First-principles data

Q: What does r2SCAN give for Sr2Zn3Al4Sn (space group P-4m2)?
A: The real part ε1 of the complex permittivity for 633 nm light is 2.3 and the Im(ε) at 633 nm is 31.

Q: What does r2SCAN give for hexagonal CuNi3 (space group P-6m2, hexagonal)?
A: The product of resistivity and electron mean free path along the least favourable axis is 12.4 ×10⁻¹⁶ Ω m² and the spin polarization of the current is 55 %.

Task: estimate the r2SCAN result for the (001) surface of Na2TiGeO5 (space group P4/nmm) (ending in half a plane of Na over O, from the bulk band edges).
Answer: valence band maximum below the vacuum level 3.61 eV

Task: estimate the r2SCAN result for the (01-12) surface of Cs6ZnTl6Ge6 (space group R-3).
Answer: surface energy γ 0.17 J/m^2

Q: What does PET-OMat-S (machine-learned potential) give for triclinic ordered Ta0.5Nb0.5As2 (space group P1, triclinic)?
A: The VRH shear modulus G is 79.09 GPa, the polycrystalline Young's modulus (Hill) is 193.2 GPa, the Poisson's ratio (Voigt–Reuss–Hill average) is 0.221, the longitudinal wave velocity of the polycrystalline aggregate is 5.069 km/s, the transverse elastic wave velocity in the polycrystal is 3.033 km/s and the θD from elastic constants is 378.1 K.

Task: estimate the r2SCAN result for a (110)-oriented cubic IrCoTaMg surface (space group F-43m, cubic) (IrCoTaMg termination above IrCoTaMg).
Answer: on-site magnetic moment μ of the outermost Co atoms 1.57 Bohr magnetons

Q: What does r2SCAN give for a (01-12)-oriented rhombohedral Cr2PbRb2O8 surface (space group R-3m, rhombohedral) (Rb termination above O and O)?
A: The isotropic part of the surface stress tensor (positive for tension) is -0.2 N/m.

Task: estimate the r²SCAN+rVV10 result for tetragonal Sn2SbSe (space group P4/mmm, tetragonal).
Answer: occupied Sb 5p band centre relative to EF -3.28 eV, selenium 4p occupation number per atom 4.5 and occupied Se 4p band centre relative to EF -3.36 eV

Task: estimate the the RPA on a reaction (on r²SCAN's orbitals, with some energies from r²SCAN) result for monoclinic Cu2SiS3 (remark: with the correction of another form of a product).
Answer: RPA reaction energy for release of solid S 1.08 eV per S atom

Task: estimate the HSE06 result for Sc dopant on the interfacial W site of the WSi2(110)/Si(001) contact (1.12×10¹⁴ cm⁻²) (remark: another sort of site lies lower; a lone dopant may differ; an idealized interface; the same calculation in r2SCAN failed its lab check).
Answer: segregation energy from bulk WSi2 -0.89 eV and ΔSBH for electrons (doped − undoped) 0.02 eV

Q: What does r2SCAN give for cubic Ru7Hf4As6 (space group Im-3m, cubic)?
A: The bulk modulus B is 212 GPa.

Task: estimate the r2SCAN result for orthorhombic Sc3Ge5 (space group Fdd2, orthorhombic).
Answer: plasma frequency ωp 2.84 eV, rms Fermi velocity ⟨v_F²⟩^(1/2) 4.14 ×10⁵ m/s, ρλ 26.9 ×10⁻¹⁶ Ω m², plasma frequency along the direction where it is lowest 2.13 eV, ωp,max 3.47 eV and ρλ along the most favorable axis 19.6 ×10⁻¹⁶ Ω m²